Computed values

hybrid DFT (HSE06) predicts that Sn on Si's site in amorphous Si2N2O (remark: this method missed its lab check in oxides; a learned potential made the glass) has a standard deviation of the site distribution of vertical levels for the -1 to 0 transition, referenced to the valence band top of 0.23 eV and a standard deviation of the site distribution of vertical levels for the -2 to -1 transition, referenced to the valence band top of 0.50 eV.
hybrid DFT (HSE06) gives a vanadium-for-hafnium substitution in amorphous Al₂HfO₅ (remark: this method missed its lab check; a learned potential made the glass) a standard deviation of the site distribution of vertical levels for the +1 to 0 transition, referenced to the valence band top of 0.70 eV, a standard deviation of the site distribution of vertical levels for the 0 to +1 transition, referenced to the valence band top of 0.16 eV, a standard deviation of the site distribution of vertical levels for the 0 to -1 transition, referenced to the valence band top of 0.52 eV, a standard deviation of the site distribution of vertical levels for the -1 to 0 transition, referenced to the valence band top of 0.19 eV and a standard deviation of the site distribution of vertical levels for the -2 to -1 transition, referenced to the valence band top of 0.24 eV.
hybrid DFT (HSE06) gives a palladium-for-silicon substitution (PdSi) in amorphous SiN₁.₃₃₃ (remark: this method missed its lab check in oxides; a learned potential made the glass; often inside a band) a standard deviation of the site distribution of vertical levels for the -2 to -3 transition, referenced to the valence band top of 0.66 eV.